{"formula": "Ti2Ta4V", "sg": "P-1, triclinic", "xc": "r²SCAN", "Ti 3d PDOS per atom integrated over occupied states": 2.9, "occupied Ti 3d band centre relative to EF [eV]": -1.31, "Ta 5d PDOS per atom integrated over occupied states": 4.1, "occupied Ta 5d band centre relative to EF [eV]": -1.75, "V 3d PDOS per atom integrated over occupied states": 3.9, "occupied V 3d band centre relative to EF [eV]": -1.36}
{"formula": "MgRhCu2", "sg": "P4/mmm, tetragonal", "xc": "r²SCAN", "Rh 4d PDOS per atom integrated over occupied states": 8.8, "occupied Rh 4d band centre relative to EF [eV]": -2.04, "Cu 3d PDOS per atom integrated over occupied states": 9.8, "occupied Cu 3d band centre relative to EF [eV]": -2.67}
{"formula": "LaIrIn", "sg": "Pnma, orthorhombic", "xc": "r²SCAN", "In 5s PDOS per atom integrated over occupied states": 1.1, "occupied In 5s band centre relative to EF [eV]": -5.92, "In 5p PDOS per atom integrated over occupied states": 2.0, "occupied In 5p band centre relative to EF [eV]": -2.86}
{"formula": "BaSr2CoF8", "sg": "P2/m, monoclinic", "xc": "r²SCAN+U", "Ba 5p PDOS per atom integrated over occupied states": 5.9, "barycentre of the filled part of the Ba 5p band referenced to the valence band edge Ev [eV]": -9.98, "Co 3d PDOS per atom integrated over occupied states": 7.1, "barycentre of the filled part of the Co 3d band referenced to the valence band edge Ev [eV]": -1.97, "F 2p PDOS per atom integrated over occupied states": 5.8, "barycentre of the filled part of the F 2p band referenced to the valence band edge Ev [eV]": -2.77}
{"formula": "C18H18FNO", "sg": "P-1, triclinic", "xc": "r²SCAN+rVV10", "C 2p PDOS per atom integrated over occupied states": 2.8, "barycentre of the filled part of the C 2p band referenced to the valence band edge Ev [eV]": -5.31, "H 1s PDOS per atom integrated over occupied states": 0.7, "barycentre of the filled part of the H 1s band referenced to the valence band edge Ev [eV]": -5.94, "O 2p PDOS per atom integrated over occupied states": 4.4, "barycentre of the filled part of the O 2p band referenced to the valence band edge Ev [eV]": -4.09}
{"formula": "C8H7F3O6PbS", "sg": "P-1, triclinic", "xc": "r²SCAN+rVV10", "F 2p PDOS per atom integrated over occupied states": 5.1, "barycentre of the filled part of the F 2p band referenced to the valence band edge Ev [eV]": -6.70}
{"formula": "ordered Mg0.5Cd0.5Te", "sg": "P3m1, trigonal", "xc": "r²SCAN+rVV10", "Cd 4d PDOS per atom integrated over occupied states": 10, "barycentre of the filled part of the Cd 4d band referenced to the valence band edge Ev [eV]": -8.33, "Te 5s PDOS per atom integrated over occupied states": 1.9, "barycentre of the filled part of the Te 5s band referenced to the valence band edge Ev [eV]": -10.55, "Te 5p PDOS per atom integrated over occupied states": 5.2, "barycentre of the filled part of the Te 5p band referenced to the valence band edge Ev [eV]": -1.88}
{"formula": "Sr3Ni3Zn", "sg": "Cmcm, orthorhombic", "xc": "r²SCAN", "Ni 3d PDOS per atom integrated over occupied states": 9.1, "occupied Ni 3d band centre relative to EF [eV]": -1.44, "Zn 3d PDOS per atom integrated over occupied states": 10, "occupied Zn 3d band centre relative to EF [eV]": -7.24}
{"formula": "FrCoCl3", "sg": "P63/mmc, hexagonal", "xc": "r²SCAN+U+rVV10", "Co 3d PDOS per atom integrated over occupied states": 7.2, "barycentre of the filled part of the Co 3d band referenced to the valence band edge Ev [eV]": -2.94, "Cl 3p PDOS per atom integrated over occupied states": 5.7, "barycentre of the filled part of the Cl 3p band referenced to the valence band edge Ev [eV]": -1.79}
{"formula": "Y2Ti2Co15", "sg": "R-3m, rhombohedral", "xc": "r²SCAN", "Y 4d PDOS per atom integrated over occupied states": 2.4, "occupied Y 4d band centre relative to EF [eV]": -2.66, "Ti 3d PDOS per atom integrated over occupied states": 3.0, "occupied Ti 3d band centre relative to EF [eV]": -2.43, "Co 3d PDOS per atom integrated over occupied states": 7.8, "occupied Co 3d band centre relative to EF [eV]": -2.72}
{"formula": "Cm2MoN4", "sg": "Fddd, orthorhombic", "xc": "r²SCAN", "Cm 6d PDOS per atom integrated over occupied states": 1.4, "occupied Cm 6d band center relative to the VBM [eV]": -2.69, "Cm 5f PDOS per atom integrated over occupied states": 7.1, "occupied Cm 5f band center relative to the VBM [eV]": -1.77, "Mo 4d PDOS per atom integrated over occupied states": 3.8, "barycentre of the filled part of the Mo 4d band referenced to the valence band edge Ev [eV]": -3.80}
{"formula": "KFeTiSe3", "sg": "P21/m, monoclinic", "xc": "r²SCAN", "K 3p PDOS per atom integrated over occupied states": 6.0, "occupied K 3p band centre relative to EF [eV]": -14.82, "Fe 3d PDOS per atom integrated over occupied states": 6.5, "occupied Fe 3d band centre relative to EF [eV]": -3.32, "Ti 3d PDOS per atom integrated over occupied states": 2.7, "occupied Ti 3d band centre relative to EF [eV]": -2.66}